Simulation summary

We ran DFT (PBEsol) on paraelectric LiTaO3 (16 GPa) and found that its change in volume is -7.869 %.

When NbCrNi2Sn2 [#194] is calculated with DFT (r2SCAN), the density is 8.83 g/cm³, the cohesive energy is 4.41 eV/atom and the states at Fermi level is 0.46 per eV per atom.

We ran DFT (r2SCAN) on Zn2NF [#33] and found that its volume is 13.2 Å³/atom.

We ran DFT (r2SCAN) on cubic perovskite BaPaO3 and found that its largest atomic moment is 0.73 μB, its magnetisation is 0.00 T and its lead of parallel spins over the best other order is -4 meV per magnetic atom.

We ran PET-OMat-S (machine-learned potential) on ZnIn2 [Fm-3m] and found that its lowest optical phonon at the zone centre (negative if imaginary) is 93.91 cm⁻¹.

When Zn2P2S6 [C2/m] is calculated with r²SCAN+rVV10 with independent particles and HSE06's gap, the electronic permittivity by independent particles is 6.22, the Abbe number is 17.1, the spread of the onset of absorption between polarisations is 0.35 eV, the limiting solar efficiency of a film 500 nm thick is 0.6 % and the absorption coefficient at 589 nm is 0.00 per μm.

When MgSeO4 [#63] is calculated with DFT (r2SCAN), the formation energy is -1.57 eV/atom. Experiment gives MgSeO4 (phase not stated) a formation enthalpy of -968.51 kJ/mol (298 K).

When a La_Hf[0] center in KLaHf2O6 [#121] (supercell of 40 atoms) is calculated with DFT (PBEsol), the mean outward shift of the defect site's first shell of neighbours is 0.176 Å and the largest shift of a host atom is 0.260 Å.